Simulation summary

compound, symmetry, case, functional, result
Ca2 In8 Zn1, No. 123, -, DFT-r2SCAN, colour CIELAB (L*) 91; colour CIELAB (a*) 2; colour CIELAB (b*) 1; colour CIELAB (C*) 2
Ir2 Sn1 Ti2, No. 127, -, DFT-r2SCAN, field gradient Vzz (Ti) 6.01 ×10²¹ V/m²; field gradient's asymmetry (Ti) 0.43; quadrupole coupling size (Ti) 35.9 MHz; highest NQR line (Ti) 7.55 MHz; field gradient Vzz (Sn) 5.49 ×10²¹ V/m²; field gradient's asymmetry (Sn) 0.00
Ga2 O1 Sc4, No. 11, -, DFT-r2SCAN, interband ε2 (3 eV) 9.6; interband ε2 (5 eV) 5.9
O1 S3 Zn4, No. 186, -, DFT-HSE06, calculated band gap 2.65 eV
Br8 Na2 Pu1 U1, No. 10, -, r2SCAN+U shifted to the HSE06 gap, calculated onset above band gap 0.02 eV; onset of direct absorption at 10 per μm 1.73 eV; direct absorption at 589 nm 0.0052 per μm; efficiency of an ideal solar cell 0.5 μm thick by direct absorption 5.4 %
Bi3 In1 O16 Ta4, No. 1, -, DFT-r2SCAN, "electrons per atom (filled shells, In 5p) 0.7; band centre from the valence band top (filled shells, In 5p) -3.75 eV; electrons per atom (filled shells, Ta 5d) 2.3; band centre from the valence band top (filled shells, Ta 5d) -4.11 eV; electrons per atom (filled shells, O 2p) 4.9; band centre from the valence band top (filled shells, O 2p) -2.78 eV"
copper gallium telluride (103)/lithium bromide (100) interface, -, -, r2SCAN+rVV10, work of separation 0.19 J/m²; shortest distance across 2.46 Å; interface dipole 0.76 eV
Ag2 Au4 Y1, No. 139, +2% biaxial strain in the (001) plane, DFT-PBEsol, calculated band gap 0.00 eV